Task: estimate the PBEsol result for Ba2RuInO6 (Fm-3m) (ε_biax = +1.5% in the (111) plane, all other strains zero) (remark: not the ground state).
Answer: lowest optical-branch frequency at the BZ center (negative for an imaginary mode) -60.24 cm^-1

Task: estimate the r2SCAN+U result for CaU(PO4)2 (Pnma).
Answer: electron occupation of the 2p subshell per oxygen atom 5.0 and barycentre of the filled part of the O 2p band referenced to the valence band edge E_v -4.08 eV

Q: What does HSE06 give for CrAsTe (P2_13)?
A: The calculated largest spacing between adjacent energy levels near the Fermi level is 1.019 eV, the calculated energy gap between occupied and unoccupied states is 1.019 eV and the largest local spin magnetic moment μ_spin is 3.262 Bohr magnetons.

Q: What does r2SCAN+rVV10 give for a P4_12_12 TeO2 (101)/Fm-3m GeTe (100) junction?
A: The interfacial work of separation is 0.416 J/m^2, the shortest distance across the interface is 1.93 angstrom and the potential step due to the interface dipole is -0.519 eV.

Task: estimate the r2SCAN+rVV10 result for Sr2Ca2As2O (I4/mmm) (temperature: 600 K).
Answer: κ_lat (a axis) 2.2 W m⁻¹ K⁻¹, lattice thermal conductivity κ_l in the b direction 2.2 W m⁻¹ K⁻¹ and lattice thermal conductivity along the c axis 1.6 W m⁻¹ K⁻¹

Task: estimate the r2SCAN+D3(BJ) result for MgCd2Cl6 (C2/m).
Answer: average volume per atom 24.0 Å³ per atom

Task: estimate the r²SCAN result for Ag3IrF7 (Cm).
Answer: K_0 43 GPa

Task: estimate the PBEsol+DMFT result for BC2V6 (R-3) (+1% isotropic strain within the (0001) plane).
Answer: highest long-lived on-site d-electron moment in the paramagnetic (PM) phase 0.165 Bohr magnetons, instantaneous d-shell moment (maximum over sites) 1.779 Bohr magnetons and quasi-particle mass in units of the bare band mass 1.194